Simulation summary

At the r²SCAN+rVV10 level, RhSn3F3 [R-3c] shows a ¹¹⁹Sn QS of 5.44 mm/s.